Simulation summary

Formula & Symmetry & Functional & Result \\
\hline
α-cristobalite BeF$_2$ & - & DFT-r2SCAN & rms atomic displacement of beryllium per Cartesian direction at 0 K 0.064 Å; rms atomic displacement of fluorine per Cartesian direction at 0 K 0.070 Å \\
Al$_2$GeO$_4$F$_2$ & Pnma & DFT-r2SCAN & rms atomic displacement of aluminum per Cartesian direction at 0 K 0.042 Å; rms atomic displacement of germanium per Cartesian direction at 0 K 0.032 Å; rms atomic displacement of oxygen per Cartesian direction at 0 K 0.050 Å; rms atomic displacement of fluorine per Cartesian direction at 0 K 0.056 Å \\
Zr$_9$Mo$_4$Fe & P6$_3$/mmc & DFT-r2SCAN & rms atomic displacement of zirconium per Cartesian direction at 0 K 0.039 Å; rms atomic displacement of molybdenum per Cartesian direction at 0 K 0.035 Å; rms atomic displacement of iron per Cartesian direction at 0 K 0.045 Å \\
zinc blende AgI & - & r2SCAN+rVV10 & rms atomic displacement of silver per Cartesian direction at 0 K 0.065 Å; rms atomic displacement of iodine per Cartesian direction at 0 K 0.054 Å \\
Cs$_2$KAs & P6$_3$/mmc & r2SCAN+rVV10 & rms atomic displacement of cesium per Cartesian direction at 0 K 0.054 Å; rms atomic displacement of potassium per Cartesian direction at 0 K 0.074 Å; rms atomic displacement of arsenic per Cartesian direction at 0 K 0.056 Å \\
La$_3$Sc$_5$O$_{12}$ & Ia$\bar{3}$d & DFT-r2SCAN & rms atomic displacement of lanthanum per Cartesian direction at 0 K 0.033 Å; rms atomic displacement of scandium per Cartesian direction at 0 K 0.041 Å; rms atomic displacement of oxygen per Cartesian direction at 0 K 0.058 Å \\
DyCoIn$_5$ & P4/mmm & DFT-r2SCAN & rms atomic displacement of dysprosium per Cartesian direction at 0 K 0.033 Å; rms atomic displacement of cobalt per Cartesian direction at 0 K 0.044 Å; rms atomic displacement of indium per Cartesian direction at 0 K 0.040 Å \\
BaAgScS$_3$ & P2$_1$/m & DFT-r2SCAN & rms atomic displacement of silver per Cartesian direction at 0 K 0.049 Å; rms atomic displacement of barium per Cartesian direction at 0 K 0.041 Å; rms atomic displacement of scandium per Cartesian direction at 0 K 0.048 Å; rms atomic displacement of sulfur per Cartesian direction at 0 K 0.053 Å \\
K$_2$ZrO$_3$ & Pnma & DFT-r2SCAN & rms atomic displacement of potassium per Cartesian direction at 0 K 0.062 Å; rms atomic displacement of zirconium per Cartesian direction at 0 K 0.036 Å; rms atomic displacement of oxygen per Cartesian direction at 0 K 0.066 Å \\
LaScTe$_3$ & Pnma & r2SCAN+rVV10 & rms atomic displacement of lanthanum per Cartesian direction at 0 K 0.041 Å; rms atomic displacement of scandium per Cartesian direction at 0 K 0.049 Å; rms atomic displacement of tellurium per Cartesian direction at 0 K 0.041 Å \\
Ba2In2O5 & Ima2 & DFT-r2SCAN & rms atomic displacement of barium per Cartesian direction at 0 K 0.037 Å; rms atomic displacement of indium per Cartesian direction at 0 K 0.035 Å; rms atomic displacement of oxygen per Cartesian direction at 0 K 0.063 Å \\
Ba$_3$Fe$_2$NbO$_9$ & P$\bar{3}$m1 & r2SCAN+U & rms atomic displacement of barium per Cartesian direction at 0 K 0.034 Å; rms atomic displacement of iron per Cartesian direction at 0 K 0.039 Å; rms atomic displacement of niobium per Cartesian direction at 0 K 0.030 Å; rms atomic displacement of oxygen per Cartesian direction at 0 K 0.059 Å \\
KAl(CO$_3$)$_2$ & R$\bar{3}$ & DFT-r2SCAN & rms atomic displacement of potassium per Cartesian direction at 0 K 0.059 Å; rms atomic displacement of aluminum per Cartesian direction at 0 K 0.046 Å; rms atomic displacement of carbon per Cartesian direction at 0 K 0.049 Å; rms atomic displacement of oxygen per Cartesian direction at 0 K 0.058 Å \\
ordered Mg$_{0.5}$Cd$_{0.5}$Se$_{0.5}$S$_{0.5}$ & R3m & r2SCAN+rVV10 & rms atomic displacement of magnesium per Cartesian direction at 0 K 0.061 Å; rms atomic displacement of cadmium per Cartesian direction at 0 K 0.047 Å; rms atomic displacement of selenium per Cartesian direction at 0 K 0.046 Å; rms atomic displacement of sulfur per Cartesian direction at 0 K 0.055 Å \\
Pb$_2$(CO$_3$)F$_2$ & Pbcn & DFT-r2SCAN & rms atomic displacement of lead per Cartesian direction at 0 K 0.037 Å; rms atomic displacement of carbon per Cartesian direction at 0 K 0.058 Å; rms atomic displacement of oxygen per Cartesian direction at 0 K 0.073 Å; rms atomic displacement of fluorine per Cartesian direction at 0 K 0.071 Å \\
Ag$_2$MnGaSe$_4$ & I$\bar{4}$ & r2SCAN+rVV10 & rms atomic displacement of silver per Cartesian direction at 0 K 0.054 Å; rms atomic displacement of manganese per Cartesian direction at 0 K 0.052 Å; rms atomic displacement of gallium per Cartesian direction at 0 K 0.048 Å; rms atomic displacement of selenium per Cartesian direction at 0 K 0.048 Å \\
PtSnS4 & C2/m & r2SCAN+rVV10 & rms atomic displacement of platinum per Cartesian direction at 0 K 0.028 Å; rms atomic displacement of tin per Cartesian direction at 0 K 0.037 Å; rms atomic displacement of sulfur per Cartesian direction at 0 K 0.047 Å \\
YPSe$_2$S$_2$ & P$\bar{1}$ & r2SCAN+rVV10 & rms atomic displacement of yttrium per Cartesian direction at 0 K 0.044 Å; rms atomic displacement of phosphorus per Cartesian direction at 0 K 0.048 Å; rms atomic displacement of selenium per Cartesian direction at 0 K 0.047 Å; rms atomic displacement of sulfur per Cartesian direction at 0 K 0.056 Å \\
Ba3Sr4O7 & Immm & DFT-r2SCAN & rms atomic displacement of barium per Cartesian direction at 0 K 0.037 Å; rms atomic displacement of strontium per Cartesian direction at 0 K 0.041 Å; rms atomic displacement of oxygen per Cartesian direction at 0 K 0.068 Å \\
Y6WO12 & R-3 & DFT-r2SCAN & rms atomic displacement of yttrium per Cartesian direction at 0 K 0.035 Å; rms atomic displacement of tungsten per Cartesian direction at 0 K 0.026 Å; rms atomic displacement of oxygen per Cartesian direction at 0 K 0.055 Å \\
Sr$_3$Ga$_2$Sb$_4$ & C2/c & r2SCAN+rVV10 & rms atomic displacement of strontium per Cartesian direction at 0 K 0.048 Å; rms atomic displacement of gallium per Cartesian direction at 0 K 0.047 Å; rms atomic displacement of antimony per Cartesian direction at 0 K 0.041 Å \\
Al$_2$SiS & I$\bar{4}$2d & DFT-r2SCAN & rms atomic displacement of aluminum per Cartesian direction at 0 K 0.055 Å; rms atomic displacement of silicon per Cartesian direction at 0 K 0.052 Å; rms atomic displacement of sulfur per Cartesian direction at 0 K 0.051 Å \\
Y2CoIn8 & P4/mmm & DFT-r2SCAN & rms atomic displacement of yttrium per Cartesian direction at 0 K 0.040 Å; rms atomic displacement of cobalt per Cartesian direction at 0 K 0.044 Å; rms atomic displacement of indium per Cartesian direction at 0 K 0.041 Å \\
sulphotsumoite (Bi$_3$Te$_2$S) & - & r2SCAN+rVV10 & rms atomic displacement of bismuth per Cartesian direction at 0 K 0.039 Å; rms atomic displacement of tellurium per Cartesian direction at 0 K 0.040 Å; rms atomic displacement of sulfur per Cartesian direction at 0 K 0.058 Å \\
Rb$_3$Sc$_3$ThTe$_8$ & R$\bar{3}$m & r2SCAN+rVV10 & rms atomic displacement of rubidium per Cartesian direction at 0 K 0.055 Å; rms atomic displacement of scandium per Cartesian direction at 0 K 0.051 Å; rms atomic displacement of thorium per Cartesian direction at 0 K 0.034 Å; rms atomic displacement of tellurium per Cartesian direction at 0 K 0.041 Å \\
BeSe & P4$_2$/mnm & DFT-r2SCAN & rms atomic displacement of beryllium per Cartesian direction at 0 K 0.068 Å; rms atomic displacement of selenium per Cartesian direction at 0 K 0.040 Å \\
LuV$_2$O$_6$ & P$\bar{1}$ & r2SCAN+U & rms atomic displacement of lutetium per Cartesian direction at 0 K 0.031 Å; rms atomic displacement of vanadium per Cartesian direction at 0 K 0.037 Å; rms atomic displacement of oxygen per Cartesian direction at 0 K 0.057 Å \\
Ag$_2$SiTe$_3$ & Cmc2$_1$ & r2SCAN+rVV10 & rms atomic displacement of silver per Cartesian direction at 0 K 0.056 Å; rms atomic displacement of silicon per Cartesian direction at 0 K 0.053 Å; rms atomic displacement of tellurium per Cartesian direction at 0 K 0.044 Å \\
CaRhF6 & R-3 & DFT-r2SCAN & rms atomic displacement of calcium per Cartesian direction at 0 K 0.055 Å; rms atomic displacement of rhodium per Cartesian direction at 0 K 0.039 Å; rms atomic displacement of fluorine per Cartesian direction at 0 K 0.072 Å \\
FeF$_3$ & Fd$\bar{3}$m & r2SCAN+U & rms atomic displacement of iron per Cartesian direction at 0 K 0.041 Å; rms atomic displacement of fluorine per Cartesian direction at 0 K 0.065 Å \\
CrGeSbO$_6$ & P4$_2$nm & r2SCAN+U & rms atomic displacement of chromium per Cartesian direction at 0 K 0.034 Å; rms atomic displacement of germanium per Cartesian direction at 0 K 0.032 Å; rms atomic displacement of antimony per Cartesian direction at 0 K 0.027 Å; rms atomic displacement of oxygen per Cartesian direction at 0 K 0.050 Å \\
Ag$_2$WS$_4$ & P$\bar{4}$2m & r2SCAN+rVV10 & rms atomic displacement of silver per Cartesian direction at 0 K 0.054 Å; rms atomic displacement of tungsten per Cartesian direction at 0 K 0.034 Å; rms atomic displacement of sulfur per Cartesian direction at 0 K 0.056 Å \\